Simulation summary

DFT-r2SCAN gives ZnMgO$_2$ in C2/m a unit cell volume of 228.3 Å³ and a number of formula units Z of 6. DFT-r2SCAN gives AuIn in P63/mmc a unit-cell volume of 89.31 Å³, a number of atoms in the cell of 4 and a volume per atom of 22.33 Å³. SevenNet-0 (machine-learned potential) predicts that AuAl in Pnma (remark: doubtful: it relaxed to a cell whose proportions differ from the given one's by over 8%) has a unit cell volume of 141.8 Å³ and a number of formula units Z of 4. DFT-r2SCAN gives Ag$_3$V in I4/mmm (remark: not the ground state) a unit cell volume of 136.9 Å³ and a number of formula units Z of 2. DFT-r2SCAN predicts that Mg$_3$Hg$_2$STe$_3$Se in Pm has a unit cell volume of 616.3 Å³ and a number of formula units Z of 2. DFT-r2SCAN gives Pt$_3$NaB in P6/mmm a volume of the conventional unit cell (10 atoms) of 147.8 Å³. DFT-PBE gives Co$_2$S$_3$ in R$\bar{3}$c a unit cell volume (hexagonal axes, Z = 6) of 421.2 Å³ and a volume per atom of 14.04 Å³. DFT-PBEsol predicts that AlKTe$_2$ in I4/mcm has a volume of the conventional unit cell (16 atoms) of 499.2 Å³. DFT-r2SCAN predicts that NiAu4 in R-3m has a cell volume (hexagonal axes, 15 atoms) of 246.2 Å³. DFT-PBEsol predicts that A15 SnNb$_3$ has a unit-cell volume (Z = 2) of 145.2 Å³. r2SCAN+rVV10 predicts that Ru$_2$MnSe$_5$ in Pca2$_1$ has a volume of the unit cell (32 atoms) of 597.1 Å³. WC predicts that Mg2Cd3S4Se in Imm2 has a unit cell volume of 496.8 Å³, a number of atoms in the cell of 20 and a volume per atom of 24.84 Å³. r2SCAN+rVV10 predicts that Sr2Ni5Si3 in Ibam has a conventional cell volume of 635.2 Å³ and a number of atoms in the cell of 40. WC predicts that B2 AlNi has a volume of the conventional unit cell (Z = 1) of 23.49 Å³. DFT-HSE06 predicts that MoVFeO$_7$ in P$\bar{1}$ has a cell volume V of 287.6 Å³, a number of formula units Z of 2 and a volume per atom of 14.38 Å³. DFT-r2SCAN predicts that SnZn$_2$AuCa in I4mm has a unit cell volume of 214.2 Å³, a number of formula units Z of 2 and a volume per atom of 21.42 Å³. DFT-PBEsol gives AlTc$_2$B$_2$ in P4/mbm a volume of the unit cell of 102.1 Å³ and a number of atoms in the cell of 10. DFT-PBEsol predicts that AlV$_2$ in Fmmm has a unit cell volume (Z = 4) of 163.4 Å³. DFT-r2SCAN gives CuAgS in Cmcm a unit cell volume of 231.0 Å³ and a number of atoms in the cell of 12. r2SCAN+rVV10 predicts that InKCs$_2$I$_4$ in P2/m has a unit-cell volume (Z = 1) of 390.6 Å³ and a volume per atom of 48.83 Å³. PBE+D3(BJ) gives AlB$_2$P$_3$ in P3m1 a cell volume V (Z = 2) of 182.6 Å³. EAM (force field) gives MoTi$_3$ in Immm a unit cell volume (Z = 2) of 136.9 Å³. MACE-MPA-0 (machine-learned potential) predicts that Au$_2$NaK$_5$O$_2$ in I4/mmm has a unit-cell volume of 551.9 Å³ and a number of formula units Z of 2. SCAN predicts that Rh2ZnMg in P4/mmm has a unit cell volume (4 atoms) of 55.18 Å³.